Computed values

formula	symmetry	functional	result
RuNiAl	Cmcm	PBEsol	volume of the conventional unit cell (12 atoms) 150.5 Å³
LaTaN2Te	P4mm	SCAN+rVV10	volume of the conventional unit cell (5 atoms) 102.7 Å³
wurtzite GaAs	P63mc	r2SCAN	volume of the conventional unit cell 91.57 Å³; number of formula units Z 2
zinc tin oxide (ZnSn3O4)	P4mm	rVV10	volume of the conventional unit cell 144.9 Å³; number of atoms in the cell 8
tin carbide (SnC)	P63mc	PBEsol	volume of the conventional unit cell 127.4 Å³; number of formula units Z 4
cadmium mercury sulfide (CdHg2S3)	P1	r2SCAN+D3(BJ)	volume of the conventional unit cell 272.1 Å³; number of atoms in the cell 12
MgCdInBi intermetallic	Pmmm	LDA	volume of the conventional unit cell 96.15 Å³; number of formula units Z 1
AuBiO4	I-4	HSE06	volume of the conventional unit cell (12 atoms) 196.9 Å³; volume per atom 16.41 Å³